First-principles data

In experiments on Cs2CdSn3Se8 (P212121), the band gap is 2.16 eV (orthorhombic). When Cs2CdSn3Se8 (space group P212121, No. 19) (after r2SCAN+rVV10 structural relaxation) is calculated with G0W0 and the Wannier-Mott model, for the lowest exciton, which may be dark or indirect (remark: with the binding by the Wannier–Mott model), the theoretical optical band gap energy is 2.38 eV.
When NaCuF5 (space group C2/c, No. 15) is calculated with HSE06, the maximum absolute local magnetic moment on Cu (atomic-sphere integration) is 0.59 Bohr magnetons.
When AlSi2C2N (space group Cmc21) is calculated with r2SCAN, the bulk modulus B is 221 GPa.
We ran PBEsol on MgGeN2 (space group I-42d) (at 6 GPa) and found that its lowest optical phonon frequency at Γ (imaginary shown as negative) is 252.3 1/cm, its average κL at room temperature is 65.85 W m-1 K-1, its in-plane (⊥ c) lattice thermal conductivity at room temperature is 64.41 W m-1 K-1, its phonon thermal conductivity along the c-axis at room temperature is 68.74 W m-1 K-1 and its mean κ_lat of the monoisotopic crystal at room temperature is 73.54 W m-1 K-1.